{"formula": "CdZnTe2 (cadmium zinc telluride)", "sg": "P3m1", "xc": "PET-OMat-S+D3(BJ) (machine-learned potential)", "unit cell volume (4 atoms) [Å³]": 125.4}
{"formula": "cubic hafnium dioxide", "sg": "Fm-3m", "xc": "r²SCAN", "unit cell volume (Z = 4) [Å³]": 127.5}
{"formula": "Ba3Mn2FeO9", "sg": "P3m1", "xc": "MACE-MPA-0 (machine-learned potential)", "remark": "doubtful", "unit cell volume (15 atoms) [Å³]": 195.2}
{"formula": "lithium tetraselenophosphate", "sg": "Pmn21", "xc": "r²SCAN+rVV10", "unit cell volume [Å³]": 363.7, "number of atoms in the cell": 16, "volume per atom [Å³]": 22.73}
{"formula": "intermetallic Gd3FeAl5", "sg": "P-3m1", "xc": "r²SCAN", "unit cell volume (18 atoms) [Å³]": 359.8, "volume per atom [Å³]": 19.99}
{"formula": "Fe4Rh3Pd", "sg": "P4/mmm", "xc": "r²SCAN", "unit cell volume [Å³]": 108.3, "number of formula units Z": 1}
{"formula": "TaSi2N4", "sg": "P63/mmc", "xc": "r²SCAN", "unit cell volume [Å³]": 151.1, "number of formula units Z": 2, "volume per atom [Å³]": 10.79}
{"formula": "SiSn", "sg": "I-4m2", "xc": "LAK", "unit cell volume [Å³]": 88.34, "number of formula units Z": 2}
{"formula": "Zr3TiNb2Sb2 (zirconium titanium niobium antimonide)", "sg": "I4mm", "xc": "r²SCAN+SOC", "unit cell volume [Å³]": 326.6, "number of formula units Z": 2, "volume per atom [Å³]": 20.41}
{"formula": "RbVN2", "sg": "I-42d", "xc": "r²SCAN", "unit cell volume (Z = 4) [Å³]": 273.0}
{"formula": "intermetallic Zr4Zn5Al9", "sg": "Cmmm", "xc": "r²SCAN", "unit cell volume [Å³]": 599.8, "number of formula units Z": 2}
{"formula": "In3GaAs2Sb2", "sg": "R3m", "xc": "PBE", "unit cell volume (hexagonal axes) [Å³]": 754.4, "number of formula units Z": 3}
{"formula": "GaAlPSb", "sg": "Pmc21", "xc": "PBEsol", "unit cell volume (8 atoms) [Å³]": 193.9}
{"formula": "intermetallic Rb2Hg3PbBi4", "sg": "P4mm", "xc": "r²SCAN", "unit cell volume (10 atoms) [Å³]": 356.8, "volume per atom [Å³]": 35.68}
{"formula": "Zn2SnGeO6", "sg": "R3", "xc": "PBE", "unit cell volume (hexagonal axes, 30 atoms) [Å³]": 334.1, "volume per atom [Å³]": 11.14}
{"formula": "Ba3Mg4Zn2Sb6 (barium magnesium zinc antimonide)", "sg": "P31m", "xc": "PBEsol", "unit cell volume [Å³]": 456.6, "number of atoms in the cell": 15}